Computed values

CuErS2 (Pnma), Cl dopant on a S site (Cl_{S}), site 4c at 0.3 0.25 0.26, in the growth that favours it most; r²SCAN with HSE06 band edges (remark: further charges may be stable); E_form at the VBM (q = +1) -0.44 eV; E_form at the VBM (q = -1) 4.74 eV; E_form at the VBM (q = -3) 10.95 eV
B2BaO6Zn2 (P-1); r2SCAN meta-GGA; V_zz(Ba) -14.7 ×10²¹ V/m²; barium electric field gradient (EFG) asymmetry parameter 0.82; Ba quadrupolar coupling magnitude 83.9 MHz; highest ν_NQR(Ba) 46.4 MHz; V_zz(Zn) 5.51 ×10²¹ V/m²; zinc electric field gradient (EFG) asymmetry parameter 0.95
CY4 (P-3m1); r2SCAN meta-GGA; volume magnetization μ_0M 0.13 T; spin polarisation P(E_F) 9 %
MgIrF6 (R-3); r2SCAN meta-GGA; occupation n_5d per Ir atom 6.4; band center ε_5d − E_VBM of occupied Ir states -3.24 eV; occupation n_2p per F atom 5.6; band center ε_2p − E_VBM of occupied F states -4.67 eV
F6NiRh (Fm-3m); r²SCAN+U; V_zz(F) 23.1 ×10²¹ V/m²; fluorine electric field gradient (EFG) asymmetry parameter 0.00
MnPt4 (I4/m); r2SCAN meta-GGA; root mean square atomic displacement (Mn, ∥ c, 298 K) 0.077 Å; 298 K rms displacement ⟨u_⊥c²⟩^(1/2) of manganese atoms 0.075 Å; root mean square atomic displacement (Pt, ∥ c, 298 K) 0.067 Å; 298 K rms displacement ⟨u_⊥c²⟩^(1/2) of platinum atoms 0.069 Å
Ta3Ti (Fm-3m); sX-LDA; D(E) averaged from about 0.2 eV below to about 0.2 eV above E_F 1.352 states/eV per atom; average band velocity magnitude at E_F 6.069 10⁵ m/s
C19H17N (P2_1); r²SCAN+rVV10; avg. Bader charge (C) 0.02 e; avg. Bader charge (H) 0.05 e; avg. Bader charge (N) -1.23 e
InMg2O6Ta (R3), at 300 K; r2SCAN meta-GGA; force from third-order IFCs as % of that from second-order IFCs at classical thermal displacements 15; percent 4-phonon contribution to τ⁻¹ of heat-carrying phonons 4; percentage contribution of tunneling to thermal conductivity 4
Ir3LaPt2 (P6/mmm); r2SCAN meta-GGA; D(E) averaged from about 0.2 eV below to about 0.2 eV above E_F 0.785 states/eV per atom; Voigt–Reuss–Hill shear modulus 96.89 GPa; Hill-averaged Young's modulus 254.3 GPa; C11 327.2 GPa; C12 171.6 GPa; C13 152.0 GPa
Be3CdS7Zn3 (R3m); HISS; theoretical band gap 3.46 eV
ReSi3U2 (P6_3/mmc); r2SCAN meta-GGA; V_zz(Re) -5.56 ×10²¹ V/m²; rhenium electric field gradient (EFG) asymmetry parameter 0.00; Re quadrupolar coupling magnitude 261 MHz; highest ν_NQR(Re) 78.3 MHz; V_zz(Si) -4.42 ×10²¹ V/m²; silicon electric field gradient (EFG) asymmetry parameter 0.71